{"compound": "(101̄0)-oriented CeCo₃B₂ surface", "space_group": "P6/mmm", "system": "outermost layer B, subsurface 2 Co and, on the other side, outermost layer CeCo, subsurface B", "method": "r2SCAN", "averaged surface energy E_surf [J/m^2]": 2.52, "average tensile surface stress (τ11 + τ22)/2 [N/m]": 1.2}
{"compound": "(100)-oriented Zr₄Ir₂N surface", "space_group": "Fd3̄m", "system": "outermost layer a half-occupied layer of Zr, subsurface Zr", "method": "r2SCAN", "averaged surface energy E_surf [J/m^2]": 2.16, "average tensile surface stress (τ11 + τ22)/2 [N/m]": 2.0}
{"compound": "(110)-oriented Zr₃Zn surface", "space_group": "Pm3̄n", "system": "outermost layer Zn, subsurface Zr and, on the other side, outermost layer Zr, subsurface Zr and Zr", "method": "r2SCAN", "averaged surface energy E_surf [J/m^2]": 1.91, "average tensile surface stress (τ11 + τ22)/2 [N/m]": 1.1}
{"compound": "Zn3Mn3O8", "space_group": "C2/m", "system": "(20-1) surface, ending in Zn over Zn and O and, on the other side, ending in Zn over O", "method": "r2SCAN", "averaged surface energy E_surf [J/m^2]": 1.22, "average tensile surface stress (τ11 + τ22)/2 [N/m]": 1.0}
{"compound": "(0001)-oriented Ti₃Bi₂ surface", "space_group": "R3̄m", "system": "outermost layer 2 Bi, subsurface Bi and, on the other side, outermost layer Bi, subsurface 3 Ti", "method": "r2SCAN", "averaged surface energy E_surf [J/m^2]": 0.83, "average tensile surface stress (τ11 + τ22)/2 [N/m]": 1.5}
{"compound": "Y4SnTe3", "space_group": "I4/mmm", "system": "(001) surface, ending in Y over 2 Te and, on the other side, ending in Y2SnTe over Y", "method": "r2SCAN+rVV10", "averaged surface energy E_surf [J/m^2]": 0.67, "average tensile surface stress (τ11 + τ22)/2 [N/m]": 1.4}
{"compound": "(010)-oriented CrTi₂O₅ surface", "space_group": "P1̄", "system": "outermost layer Cr₂O₂, subsurface O and, on the other side, outermost layer O, subsurface O and 2 Ti", "method": "r2SCAN+U", "averaged surface energy E_surf [J/m^2]": 1.25, "average tensile surface stress (τ11 + τ22)/2 [N/m]": 0.4}
{"compound": "Hg4TeSeS2", "space_group": "I-42m", "system": "(101) surface, ending in half a plane of S over Hg", "method": "r2SCAN+rVV10", "averaged surface energy E_surf [J/m^2]": 0.35, "average tensile surface stress (τ11 + τ22)/2 [N/m]": 0.2}